Compound & Symmetry & Case & Method & Remark & Result \\
\hline
AlNiPdHf & F$\bar{4}$3m & - & rSCAN & - & density of electronic states g(E) within roughly 0.2 eV on either side of the Fermi level 0.617 states/eV per atom; average v$_F$ 4.381 10⁵ m/s; energy per atom referenced to the P$\bar{3}$m1 structure 38.19 meV/atom \\
BaPdCuSb2 & P4/nmm & - & r2SCAN & - & reflectivity for light of wavelength 450 nm 39 %; reflectivity for light of wavelength 550 nm 31 %; reflectivity for light of wavelength 633 nm 31 %; reflectivity for light of wavelength 650 nm 33 % \\
CoLiSe$_2$ & P$\bar{3}$m1 & - & r2SCAN & - & energy above the convex hull 17 meV/atom; energy of cohesion 3.57 eV/atom; mass density 5.60 g/cm3 \\
fresnoite (TiBa$_2$Si$_2$O$_8$) & - & K-for-Ba substitution (K$_{Ba}$), under the most favorable growth conditions for the defect & r2SCAN with HSE06 band edges & further charges may be stable & defect formation energy E^f for a mid-gap Fermi level 0.13 eV \\